With GGA-PBEsol, we obtain for ScIn<sub>2</sub>AlN<sub>4</sub> in No. 65 (under 3 GPa pressure) a minimum optical phonon frequency ω<sub>min</sub> at the Γ point (imaginary modes negative) of 114.9 cm-1. Calculations on CaMgAsCl in R-3m with PET-OMAD-S+D3(BJ) (machine-learned potential) (remark: doubtful: it relaxed to a cell whose proportions differ from the given one's by over 8%) yield a minimum optical phonon frequency ω<sub>min</sub> at the Γ point (imaginary modes negative) of 82.53 cm-1.